When Cr on Sn's site in Sn(SO3)2 in P21/c (in the growth that favours it most) is calculated with r2SCAN with HSE06 band edges (remark: further charges may be stable), the E_form (E_F at midgap) is 0.76 eV.
When zinc-blende InSb is calculated with r2SCAN, the enthalpy of formation is -0.25 eV/atom. In the lab, it shows a formation enthalpy of -31.13 kJ/mol (298 K).
When rhombohedral ScPt2Zn2Ga2 in R-3m, rhombohedral is calculated with r2SCAN, the volume-normalised absorption cross-section of a small spherical particle in water over 400–700 nm is 18 μm²/μm³ and the volume-normalised absorption cross-section of a small spherical particle in water over 700–1350 nm is 6.4 μm²/μm³.
When orthorhombic Sc6SbS4 in Cmcm, orthorhombic is calculated with r2SCAN, the volume-normalised absorption cross-section of a small spherical particle in water over 400–700 nm is 35 μm²/μm³ and the volume-normalised absorption cross-section of a small spherical particle in water over 700–1350 nm is 6.4 μm²/μm³.
We ran r2SCAN with HSE06 band edges on dicobalt silicide deposited on InGaP2(110) (remark: this method failed a lab check: a barrier's change between two contacts on one III–V crystal; this method failed a lab check: a barrier's change between two nitrides or other such compounds on Si or Ge) and found that its E_c − E_F at the interface is 0.66 eV and its E_F − E_v at the interface is 1.08 eV.
We ran r2SCAN with HSE06 band edges on a Be(i) center in wurtzite BeTe in P63mc, hexagonal (optimal growth conditions for forming the defect) and found that its charge-state +2 formation energy (E_F at the VB maximum) is 1.15 eV, its charge-state +1 formation energy (E_F at the VB maximum) is 2.37 eV, its charge-state 0 formation energy (E_F at the VB maximum) is 4.11 eV, its charge-state -1 formation energy (E_F at the VB maximum) is 6.18 eV, its charge-state -2 formation energy (E_F at the VB maximum) is 8.88 eV and its charge-state -3 formation energy (E_F at the VB maximum) is 11.79 eV.
When hexagonal Y3HfBi5 in P63/mcm, hexagonal is calculated with r2SCAN+rVV10, the zz component of the Y electric-field-gradient tensor in its principal axis system is 1.86 ×10²¹ V/m², the yttrium electric field gradient (EFG) asymmetry parameter is 0.55, the zz component of the Hf electric-field-gradient tensor in its principal axis system is -18.4 ×10²¹ V/m², the hafnium electric field gradient (EFG) asymmetry parameter is 0.00, the magnitude of e²qQ/h at the Hf site is 1496 MHz and the highest pure quadrupole resonance frequency of hafnium is 320 MHz.
When a dilute Ir impurity in monoclinic Nb15IrC8 in Cm, monoclinic is calculated with PBEsol, the dopant heat of solution ΔH_sol is 0.84 eV, the dissolution energy per dopant atom at saturation is 2.15 eV, the solute misfit volume ΔV is -4.0 Å³ and the dopant–vacancy binding energy is 1.06 eV.
When C10H18N4O2 in P21212 is calculated with r2SCAN+rVV10 shifted to the HSE06 gap, the zero-frequency electronic refractive index is 1.64, the high-frequency dielectric constant is 2.69, the 589 nm refractive index is 1.66, the optical anisotropy Δn in the long-wavelength limit is 0.035, the refractive-index anisotropy at 589 nm is 0.037 and the Abbe number is 59.
We ran r2SCAN on hexagonal Ti2NiAl3 in P63/mmc, hexagonal and found that its magnetic moment is 0.42 μ_B/atom.
When a v(O) center in trigonal CaVAsO6 in P-31c, trigonal is calculated with r2SCAN with HSE06 band edges (remark: further charges may be stable; By its imaginary polar vibration the perfect crystal would distort at 0 K, and these numbers are for the undistorted form), the number of unpaired electrons in the +2 charge state is 0.00 and the number of unpaired electrons in the +1 charge state is 1.
We ran r2SCAN+rVV10 on trigonal Ca5O4(OH)2 in P-3m1, trigonal and found that its modulus of rigidity (G) is 26 GPa and its Young's modulus is 71 GPa.
We ran r2SCAN+U shifted to the HSE06 gap on tetragonal K3Zn2MnF9 in P4/mmm, tetragonal and found that its direct absorption edge (α = 1 μm⁻¹) is 6.24 eV, its calculated absorption onset relative to the band gap is 1.94 eV, its direct absorption edge (α = 10 μm⁻¹) is 7.90 eV, its coefficient of direct absorption for 589 nm light is 0.00 per μm and its ideal solar cell efficiency for a 0.5 μm thick absorber with direct absorption only is 0.0 %.
We ran r2SCAN + spin-orbit coupling on C5H2F4N2 in P21/c and found that its r2SCAN band gap with spin-orbit coupling is 4.09 eV.
When monoclinic La2IrAgZn in P21/m, monoclinic is calculated with r2SCAN, the N(E_F) with SOC is 0.59 per eV per atom.
When rhombohedral Mn3CrSe6 in R-3, rhombohedral is calculated with HSE06, the calculated bandgap E_g for a single spin orientation is 2.17 eV.
We ran MACE-MPA-0 (machine-learned potential) on NbMoSi4C6 in P3m1 (remark: without LO-TO splitting) and found that its maximum zone-center phonon frequency (no LO-TO splitting) is 727 cm^-1.
When non-crystalline Si17Te56Se27 is calculated with r2SCAN with HSE06's shift (remark: a learned potential made the glass), the n (λ = 1550 nm) is 3.412.
We ran r2SCAN shifted to the HSE06 gap on orthorhombic Bi2OSe2 in Ibam, orthorhombic and found that its n_a(589 nm) is 4.07, its index of refraction for b-polarized light (589 nm) is 5.34 and its c-axis refractive index at 589 nm is 5.37.
We ran r2SCAN on monoclinic ordered Al0.5Ga0.5VO4 in Cm, monoclinic and found that its enthalpy of formation is -2.57 eV/atom.
We ran r2SCAN+rVV10 on triclinic K2AuSbCl6 in P1, triclinic and found that its zz component of the Sb electric-field-gradient tensor in its principal axis system is 4.89 ×10²¹ V/m², its antimony electric field gradient (EFG) asymmetry parameter is 0.92, its magnitude of e²qQ/h at the Sb site is 64.2 MHz and its highest pure quadrupole resonance frequency of antimony is 17.2 MHz.
When monoclinic CaAu11Ga in C2/m, monoclinic is calculated with r2SCAN, the N(E_F) with SOC is 0.27 per eV per atom.
When cubic Sc4C3 (100) in I-43d, cubic is calculated with r2SCAN, the work function is 2.52 eV.
We ran r2SCAN+rVV10 on orthorhombic Rb2CuVS4 in Fddd, orthorhombic (evaluated at temperature T = 600 K) and found that its lattice thermal conductivity κ_L in the a direction is 1.1 W/mK, its phonon thermal conductivity along b is 0.47 W/mK and its lattice thermal conductivity κ_l in the c direction is 0.34 W/mK.